Simulation summary

Zr3Co2PdAl3 (space group P-62m, no. 189), (10-10) surface, 18.0 Å thick | r2SCAN | vacuum work function: 3.81 eV
RuSi (space group C2/m, no. 12), (100) surface, RuSi-terminated, with RuSi beneath | r2SCAN | vacuum work function: 4.91 eV
half-Heusler PrPtBi, (100) surface | r2SCAN+rVV10 | vacuum work function: 3.74 eV
CaCuBi (space group P-62m), (10-10) surface, 18.6 Å film | r2SCAN+D3(BJ)-ATM | vacuum work function: 2.45 eV
CaLaNi4Ge2 (space group P-6m2, no. 187), (11-20) surface, 8.1 Å thick | r2SCAN+rVV10 | vacuum work function: 3.74 eV
Ta3W (space group Cmcm, no. 63), (010) surface, Ta3W-terminated, with Ta3W beneath | r2SCAN | vacuum work function: 4.81 eV
RhPdP (space group Pnma, no. 62), (001) surface, Pd-terminated, with P beneath | r2SCAN | vacuum work function: 4.74 eV
Zr5Ge3 (space group P63/mcm, no. 193), (0001) surface, terminated by 2 Zr, with Zr3Ge3 beneath | r2SCAN | vacuum work function: 2.87 eV